DFT results

## AgCr2S4 in Fd-3m
r2SCAN meta-GGA results
elastic stiffness C11: 108 GPa
elastic stiffness C12: 76.0 GPa
elastic stiffness C44: 28.2 GPa

## Rb2S3 in Cmc21
r²SCAN+rVV10 and r²SCAN results
elastic stiffness C11: 33.9 GPa
elastic stiffness C12: 17.6 GPa
elastic stiffness C13: 11.5 GPa
elastic stiffness C22: 27.5 GPa
elastic stiffness C23: 12.6 GPa
elastic stiffness C33: 26.0 GPa

## C10H11BrO in P21
r²SCAN+rVV10 results
elastic stiffness C44: 9.9 GPa
elastic stiffness C55: 7.7 GPa
elastic stiffness C66: 5.2 GPa
elastic stiffness C15: 3.3 GPa
elastic stiffness C25: -1.8 GPa
elastic stiffness C35: 0.6 GPa

## MnAgAu2 in P4/mmm
r2SCAN meta-GGA results
elastic stiffness C11: 127 GPa
elastic stiffness C12: 117 GPa
elastic stiffness C13: 119 GPa
elastic stiffness C33: 122 GPa
elastic stiffness C44: 62.6 GPa
elastic stiffness C66: 62.2 GPa